Compound; Space group; Case; Functional; Remark; Result
Mg5InSn6; Immm; -; r²SCAN; -; "electrons per atom (filled shells, In 5s) 1.5; band centre from the Fermi level (filled shells, In 5s) -4.71 eV; electrons per atom (filled shells, In 5p) 2.0; band centre from the Fermi level (filled shells, In 5p) -4.24 eV; electrons per atom (filled shells, Sn 5s) 1.7; band centre from the Fermi level (filled shells, Sn 5s) -7.04 eV"
Cd2Zn2SSe3; Amm2; -; RS-DDH; -; theoretical band gap 1.97 eV
Y2UAs3; I4/mmm, No. 139; -; r²SCAN; -; "magnetisation 0.21 T; spin polarisation at Fermi level 48 %"
Ba3Eu2MoO9; C2/m, No. 12; -; r²SCAN; -; formation energy -2.90 eV/atom
ScZrAu6; Pmm2; -; r²SCAN; -; formation energy -0.62 eV/atom
HgMg2Te3; Imm2; -; LDA; doubtful: it includes the strain energy of another functional's geometry; formation energy -0.60 eV/atom
Pd2Si (palladium silicide); P4/nmm, No. 129; -; MACE-MPA-0 (machine-learned potential); -; bulk modulus 166 GPa
CsAuBrCl2; I4/mmm, No. 139; -; r2SCAN+rVV10; -; mean electron effective mass 0.26 m_e
TaW6Nb; P4/mmm, No. 123; -; r²SCAN; -; "density 17.53 g/cm³; mean distance to the nearest neighbour 2.766 Å; lattice constant a 4.522 Å; lattice constant c 6.379 Å; mean distance from the Nb site to its 8 nearest neighbours 2.766 Å"
La3PI3; I4132, No. 214; -; r2SCAN+rVV10; -; "wavelength (dip in reflectance) 590 nm; reflectance (dip in reflectance) 13 %"
YAsTe; Pnma, No. 62; -; HSE06 + spin-orbit coupling; -; "undoped carriers of each sign (300 K) 2.3e+20 per cm³; undoped carriers of each sign (600 K) 2.8e+20 per cm³; undoped carriers of each sign (900 K) 3.5e+20 per cm³"
Ag2HgSiS4; I-42m, No. 121; p-type transport; HSE06 + spin-orbit coupling; -; "Seebeck coefficient at 600 K (doping 1e+18 per cm³) 668 μV/K; Seebeck coefficient at 600 K (doping 1e+19 per cm³) 470 μV/K; Seebeck coefficient at 600 K (doping 1e+20 per cm³) 275 μV/K; Seebeck coefficient at 600 K (doping 1e+21 per cm³) 118 μV/K"
Mg8Ag2In; C2/m; -; r²SCAN; -; "mean Bader basin volume (Mg) 10.6 Å³; mean Bader basin volume (Ag) 51.3 Å³; mean Bader basin volume (In) 53.7 Å³"
HfZrO4 (HZO); P21, No. 4; electrons as charge carriers; r2SCAN + spin-orbit coupling; -; "highest power factor over relaxation time (300 K) 22 ×10¹⁰ W/(m K² s); highest power factor over relaxation time (600 K) 38 ×10¹⁰ W/(m K² s); highest power factor over relaxation time (900 K) 45 ×10¹⁰ W/(m K² s)"
SrLaAlO4 (LSAO); I4mm, No. 107; p-type transport; r2SCAN + spin-orbit coupling; -; "Seebeck coefficient at 900 K (doping 1e+18 per cm³) 842 μV/K; Seebeck coefficient at 900 K (doping 1e+19 per cm³) 644 μV/K; Seebeck coefficient at 900 K (doping 1e+20 per cm³) 446 μV/K; Seebeck coefficient at 900 K (doping 1e+21 per cm³) 251 μV/K"
C5H12N2O; C2/c, No. 15; -; r2SCAN+rVV10; -; "electrons per atom (filled shells, N 2p) 3.2; band centre from the valence band top (filled shells, N 2p) -4.24 eV"